We ran HSE06 + spin-orbit coupling on n-type carriers in tetragonal SrBiS₂F [No. 129] and found that its absolute Seebeck coefficient S(T = 900 K) at doping level N = 1e+18 cm⁻³ is -234 uV/K, its absolute Seebeck coefficient S(T = 900 K) at doping level N = 1e+19 cm⁻³ is -362 uV/K, its absolute Seebeck coefficient S(T = 900 K) at doping level N = 1e+20 cm⁻³ is -184 uV/K and its absolute Seebeck coefficient S(T = 900 K) at doping level N = 1e+21 cm⁻³ is -54 uV/K.
We ran HSE06 + spin-orbit coupling on holes in antiperovskite Mg₃AsN and found that its absolute Seebeck coefficient S(T = 900 K) at doping level N = 1e+18 cm⁻³ is 640 uV/K, its absolute Seebeck coefficient S(T = 900 K) at doping level N = 1e+19 cm⁻³ is 442 uV/K, its absolute Seebeck coefficient S(T = 900 K) at doping level N = 1e+20 cm⁻³ is 257 uV/K and its absolute Seebeck coefficient S(T = 900 K) at doping level N = 1e+21 cm⁻³ is 133 uV/K.
When holes in tetragonal DyBi₂O₄Cl [No. 123] is calculated with r2SCAN + spin-orbit coupling, the absolute Seebeck coefficient S(T = 900 K) at doping level N = 1e+18 cm⁻³ is 764 uV/K, the absolute Seebeck coefficient S(T = 900 K) at doping level N = 1e+19 cm⁻³ is 566 uV/K, the absolute Seebeck coefficient S(T = 900 K) at doping level N = 1e+20 cm⁻³ is 370 uV/K and the absolute Seebeck coefficient S(T = 900 K) at doping level N = 1e+21 cm⁻³ is 189 uV/K.
When n-type carriers in tetragonal AuI [No. 138] is calculated with HSE06 + spin-orbit coupling, the absolute Seebeck coefficient S(T = 900 K) at doping level N = 1e+18 cm⁻³ is -724 uV/K, the absolute Seebeck coefficient S(T = 900 K) at doping level N = 1e+19 cm⁻³ is -526 uV/K, the absolute Seebeck coefficient S(T = 900 K) at doping level N = 1e+20 cm⁻³ is -329 uV/K and the absolute Seebeck coefficient S(T = 900 K) at doping level N = 1e+21 cm⁻³ is -148 uV/K.
When n-type carriers in SiS2-type BeBr₂ is calculated with r2SCAN + spin-orbit coupling, the absolute Seebeck coefficient S(T = 900 K) at doping level N = 1e+18 cm⁻³ is -622 uV/K, the absolute Seebeck coefficient S(T = 900 K) at doping level N = 1e+19 cm⁻³ is -426 uV/K, the absolute Seebeck coefficient S(T = 900 K) at doping level N = 1e+20 cm⁻³ is -247 uV/K and the absolute Seebeck coefficient S(T = 900 K) at doping level N = 1e+21 cm⁻³ is -118 uV/K.
When holes in orthorhombic CaCuScTe₂Se [No. 63] is calculated with r2SCAN + spin-orbit coupling (remark: The undoped crystal's own electrons and holes change the coefficient by 10 μV/K or more up to 10¹⁸ per cm³ at 600 K and up to 10¹⁹ at 900 K, and the second set's often at heavier doping and lower temperature too. Those values hang on the gap, and on giving electrons and holes the same relaxation time. r2SCAN usually makes a gap too narrow. HSE06 gives these bands a gap of 0.84 eV), the absolute Seebeck coefficient S(T = 900 K) at doping level N = 1e+18 cm⁻³ is 80 uV/K, the absolute Seebeck coefficient S(T = 900 K) at doping level N = 1e+19 cm⁻³ is 272 uV/K, the absolute Seebeck coefficient S(T = 900 K) at doping level N = 1e+20 cm⁻³ is 213 uV/K and the absolute Seebeck coefficient S(T = 900 K) at doping level N = 1e+21 cm⁻³ is 85 uV/K.
We ran r2SCAN + spin-orbit coupling on n-type carriers in elpasolite Cs₂NaScF₆ [No. 225] (remark: The electrons are so heavy that they may hop rather than move in bands, which the calculation assumes) and found that its absolute Seebeck coefficient S(T = 900 K) at doping level N = 1e+18 cm⁻³ is -895 uV/K, its absolute Seebeck coefficient S(T = 900 K) at doping level N = 1e+19 cm⁻³ is -696 uV/K, its absolute Seebeck coefficient S(T = 900 K) at doping level N = 1e+20 cm⁻³ is -498 uV/K and its absolute Seebeck coefficient S(T = 900 K) at doping level N = 1e+21 cm⁻³ is -297 uV/K.
When holes in SrS3 [Aea2] is calculated with r2SCAN + spin-orbit coupling, the absolute Seebeck coefficient S(T = 900 K) at doping level N = 1e+18 cm⁻³ is 600 uV/K, the absolute Seebeck coefficient S(T = 900 K) at doping level N = 1e+19 cm⁻³ is 405 uV/K, the absolute Seebeck coefficient S(T = 900 K) at doping level N = 1e+20 cm⁻³ is 216 uV/K and the absolute Seebeck coefficient S(T = 900 K) at doping level N = 1e+21 cm⁻³ is 74 uV/K.